First-principles data

At the r2SCAN level, Sr3Ni2Ga3 [C2/m] shows a bulk modulus B_0 of 42 GPa.
According to r2SCAN, La2ZnO4 [Pnma] has a bulk modulus B_0 of 94 GPa.
At the r2SCAN level, CeRh2B2C [I4/mmm] shows a bulk modulus B_0 of 206 GPa.
At the r2SCAN+rVV10 level, In(TeO3)F [P21/c] shows a bulk modulus B_0 of 39 GPa.
At the r2SCAN+rVV10 level, C4N6 [Cmce] shows a bulk modulus B_0 of 12 GPa.
According to r2SCAN, Hf25Zr6FeC32 [Pm-3m] has a bulk modulus B_0 of 238 GPa.
According to r2SCAN, BeAlBO4 [Pnma] has a bulk modulus B_0 of 245 GPa.
According to r2SCAN, Co9Ge4B2 [I-42m] has a bulk modulus B_0 of 207 GPa.
According to r2SCAN+rVV10, LuCu [Pm-3m] has a bulk modulus B_0 of 90 GPa.
According to r2SCAN, LaSc2MgCu4 [R-3m] has a bulk modulus B_0 of 62 GPa.
According to r2SCAN, Fe3Co5 [P4/mmm] has a bulk modulus B_0 of 199 GPa.
According to r2SCAN, Bi3ScTi3O12 [Pc] has a bulk modulus B_0 of 103 GPa.
According to r2SCAN+rVV10, Y2OTe2 [Ibam] has a bulk modulus B_0 of 72 GPa.
According to PBEsol, Bi3O4I [P4/mmm] has a bulk modulus B_0 of 67 GPa.
According to r2SCAN, Ca47NiSn16O16 [Fmm2] has a bulk modulus B_0 of 58 GPa.
At the r2SCAN level, GaSnS2 [I4/mcm] shows a bulk modulus B_0 of 42 GPa.